Calculated properties

## GaTe (gallium(II) telluride) [R3m]
LDA results
volume of the conventional unit cell (hexagonal axes): 349.8 Å³
number of formula units Z: 6
volume per atom: 29.15 Å³

## InAlGa2SbAs3 [Pmm2]
PET-OMat-S (machine-learned potential) results
volume of the conventional unit cell: 214.0 Å³
number of formula units Z: 1

## B4CO4 [I-4]
r2SCAN results
volume of the conventional unit cell: 119.9 Å³
number of atoms in the cell: 18

## NaLiCO3 [C2/m]
PBE+D4 results
volume of the conventional unit cell: 262.7 Å³
number of formula units Z: 4

## Zr3Pd [Pm-3n]
r2SCAN results
volume of the conventional unit cell: 163.9 Å³
number of atoms in the cell: 8
volume per atom: 20.49 Å³

## Ba2CaSr3F6 [C2/m]
r2SCAN results
volume of the conventional unit cell: 628.0 Å³
number of atoms in the cell: 24

## Dy3Pd2Si3 [Cmcm]
PBE results
volume of the conventional unit cell (32 atoms): 628.8 Å³
volume per atom: 19.65 Å³

## Ta2Rh [I4/mcm]
r2SCAN results
volume of the conventional unit cell (Z = 4): 204.4 Å³